Simulation summary

Calculations on a (110)-oriented CdLaSb₂ surface in P4/nmm, no. 129 with r2SCAN+rVV10 yield a surface energy of 0.55 J/m2.